Calculated properties

* As1 P1, neutral As-site vacancy (V$_{\mathrm{As}}$) in a sheet, supercell of 32 atoms, under phosphorus-rich conditions: vdW-DF3-opt2 (remark: doubtful: it includes the strain energy of another functional's geometry) E$_{form}$ 2.9 eV